First-principles data

MgPd2ZnAl2 (P-3m1, trigonal) by r2SCAN => unscreened Drude ħω_p 6.86 eV, smallest principal Drude plasma energy ħω_p 5.79 eV, energy of the lowest-lying plasmon 15.55 eV, plasmonic quality factor −ε1/ε2 at 633 nm 0.38, total solar absorptance of an opaque surface 30 %, luminous transmittance of a 10 nm thick film 23 %
Sr2Au3Al (Fmmm, orthorhombic) by r2SCAN => unscreened Drude ħω_p 4.37 eV, smallest principal Drude plasma energy ħω_p 3.25 eV, energy of the lowest-lying plasmon 8.11 eV, plasmonic quality factor −ε1/ε2 at 633 nm 0.76, total solar absorptance of an opaque surface 34 %, luminous transmittance of a 10 nm thick film 41 %
YPd7Cu5 (Imm2) by r2SCAN => unscreened Drude ħω_p 3.93 eV, smallest principal Drude plasma energy ħω_p 3.67 eV, energy of the lowest-lying plasmon 7.88 eV, plasmonic quality factor −ε1/ε2 at 633 nm 0.19, total solar absorptance of an opaque surface 38 %, luminous transmittance of a 10 nm thick film 24 %
NiRuZnSn (F-43m) by r2SCAN => unscreened Drude ħω_p 5.00 eV, energy of the lowest-lying plasmon 18.19 eV, plasmonic quality factor −ε1/ε2 at 633 nm 0.28, total solar absorptance of an opaque surface 45 %, luminous transmittance of a 10 nm thick film 35 %, mean imaginary part of the interband dielectric function from 800 to 2500 nm 24
SrMg4Rh2 (P42/mnm) by r2SCAN => unscreened Drude ħω_p 4.38 eV, energy of the lowest-lying plasmon 7.99 eV, plasmonic quality factor −ε1/ε2 at 633 nm 0.58, total solar absorptance of an opaque surface 35 %, luminous transmittance of a 10 nm thick film 30 %, width of the hyperbolic frequency range 0.00 eV
Cs2Rb4Au2O (I4/mmm, tetragonal) by r2SCAN => unscreened Drude ħω_p 2.22 eV, energy of the lowest-lying plasmon 1.81 eV, width of the transparent window on the high-energy side of the plasmon 0.67 eV, total solar absorptance of an opaque surface 67 %, luminous transmittance of a 10 nm thick film 95 %, width of the hyperbolic frequency range 0.00 eV
YMg2Pt (Cmcm, orthorhombic) by r2SCAN => unscreened Drude ħω_p 3.77 eV, smallest principal Drude plasma energy ħω_p 2.98 eV, energy of the lowest-lying plasmon 11.98 eV, plasmonic quality factor −ε1/ε2 at 633 nm 0.42, total solar absorptance of an opaque surface 37 %, luminous transmittance of a 10 nm thick film 29 %
Pd4Zn3Si (I4/mmm) by r2SCAN => unscreened Drude ħω_p 6.92 eV, smallest principal Drude plasma energy ħω_p 6.57 eV, energy of the lowest-lying plasmon 16.21 eV, plasmonic quality factor −ε1/ε2 at 633 nm 1.4, total solar absorptance of an opaque surface 29 %, luminous transmittance of a 10 nm thick film 54 %
Sc3RuZn2 (P4/mmm) by r2SCAN => unscreened Drude ħω_p 5.15 eV, smallest principal Drude plasma energy ħω_p 5.07 eV, energy of the lowest-lying plasmon 13.25 eV, total solar absorptance of an opaque surface 47 %, luminous transmittance of a 10 nm thick film 28 %, width of the hyperbolic frequency range 0.00 eV
LaCu6Al5 (Fddd, orthorhombic) by r2SCAN => unscreened Drude ħω_p 3.58 eV, smallest principal Drude plasma energy ħω_p 3.23 eV, energy of the lowest-lying plasmon 14.82 eV, plasmonic quality factor −ε1/ε2 at 633 nm 0.11, total solar absorptance of an opaque surface 38 %, luminous transmittance of a 10 nm thick film 16 %
Ti5Zn2C3 (R-3m, rhombohedral) by r2SCAN => unscreened Drude ħω_p 3.75 eV, smallest principal Drude plasma energy ħω_p 1.50 eV, energy of the lowest-lying plasmon 12.97 eV, total solar absorptance of an opaque surface 47 %, luminous transmittance of a 10 nm thick film 35 %, width of the hyperbolic frequency range 0.00 eV
Zr4Rh3Pt (Pm, monoclinic) by r2SCAN => unscreened Drude ħω_p 3.14 eV, smallest principal Drude plasma energy ħω_p 2.93 eV, energy of the lowest-lying plasmon 14.50 eV, total solar absorptance of an opaque surface 45 %, luminous transmittance of a 10 nm thick film 22 %, width of the hyperbolic frequency range 0.00 eV
SrCaAgZn (F-43m, cubic) by r2SCAN => unscreened Drude ħω_p 5.34 eV, energy of the lowest-lying plasmon 4.21 eV, width of the transparent window on the high-energy side of the plasmon 0.00 eV, plasmonic quality factor −ε1/ε2 at 633 nm 0.77, total solar absorptance of an opaque surface 32 %, luminous transmittance of a 10 nm thick film 53 %
AuIn6Bi2 (P2/m, monoclinic) by r²SCAN+rVV10 => unscreened Drude ħω_p 4.44 eV, smallest principal Drude plasma energy ħω_p 3.59 eV, energy of the lowest-lying plasmon 11.02 eV, plasmonic quality factor −ε1/ε2 at 633 nm 0.46, total solar absorptance of an opaque surface 31 %, luminous transmittance of a 10 nm thick film 15 %
FeNi4Rh (P6/mmm) by r2SCAN => unscreened Drude ħω_p 4.72 eV, smallest principal Drude plasma energy ħω_p 4.50 eV, energy of the lowest-lying plasmon 8.94 eV, plasmonic quality factor −ε1/ε2 at 633 nm 0.36, total solar absorptance of an opaque surface 32 %, luminous transmittance of a 10 nm thick film 14 %
Cu2AgZn2 (C2/m, monoclinic) by r2SCAN => unscreened Drude ħω_p 8.96 eV, smallest principal Drude plasma energy ħω_p 8.02 eV, energy of the lowest-lying plasmon 10.09 eV, plasmonic quality factor −ε1/ε2 at 633 nm 4.8, total solar absorptance of an opaque surface 17 %, luminous transmittance of a 10 nm thick film 51 %
Sc2BiS (R3m, rhombohedral) by r2SCAN => unscreened Drude ħω_p 3.43 eV, smallest principal Drude plasma energy ħω_p 2.39 eV, energy of the lowest-lying plasmon 17.17 eV, total solar absorptance of an opaque surface 50 %, luminous transmittance of a 10 nm thick film 29 %, width of the hyperbolic frequency range 0.09 eV
ScMgZr (P4/nmm, tetragonal) by r2SCAN => unscreened Drude ħω_p 2.98 eV, smallest principal Drude plasma energy ħω_p 1.99 eV, energy of the lowest-lying plasmon 13.85 eV, plasmonic quality factor −ε1/ε2 at 633 nm 0.17, total solar absorptance of an opaque surface 39 %, luminous transmittance of a 10 nm thick film 21 %
La2Rh3ZnSi4 (P-4m2) by r2SCAN => unscreened Drude ħω_p 4.03 eV, smallest principal Drude plasma energy ħω_p 2.50 eV, energy of the lowest-lying plasmon 15.50 eV, plasmonic quality factor −ε1/ε2 at 633 nm 0.22, total solar absorptance of an opaque surface 41 %, luminous transmittance of a 10 nm thick film 34 %
Sr2FeTcO6 (I4/m) by r²SCAN+U => unscreened Drude ħω_p 2.11 eV, energy of the lowest-lying plasmon 0.91 eV, width of the transparent window on the high-energy side of the plasmon 0.61 eV, total solar absorptance of an opaque surface 77 %, luminous transmittance of a 10 nm thick film 82 %, width of the hyperbolic frequency range 0.00 eV
ZrTaCo2 (Amm2, orthorhombic) by r2SCAN => unscreened Drude ħω_p 3.87 eV, smallest principal Drude plasma energy ħω_p 3.20 eV, energy of the lowest-lying plasmon 17.51 eV, total solar absorptance of an opaque surface 42 %, luminous transmittance of a 10 nm thick film 18 %, width of the hyperbolic frequency range 0.00 eV
ZrPt2Zn (Pmmn) by r2SCAN => unscreened Drude ħω_p 4.57 eV, smallest principal Drude plasma energy ħω_p 3.88 eV, energy of the lowest-lying plasmon 13.56 eV, total solar absorptance of an opaque surface 44 %, luminous transmittance of a 10 nm thick film 21 %, width of the hyperbolic frequency range 0.00 eV
Sc5SiO5 (C2/m, monoclinic) by r2SCAN => unscreened Drude ħω_p 2.66 eV, smallest principal Drude plasma energy ħω_p 1.54 eV, energy of the lowest-lying plasmon 1.32 eV, width of the transparent window on the high-energy side of the plasmon 0.12 eV, total solar absorptance of an opaque surface 71 %, luminous transmittance of a 10 nm thick film 64 %
Sc2Ga3Al (P63/mmc, hexagonal) by r2SCAN => unscreened Drude ħω_p 4.18 eV, smallest principal Drude plasma energy ħω_p 4.04 eV, energy of the lowest-lying plasmon 14.81 eV, total solar absorptance of an opaque surface 42 %, luminous transmittance of a 10 nm thick film 17 %, width of the hyperbolic frequency range 0.00 eV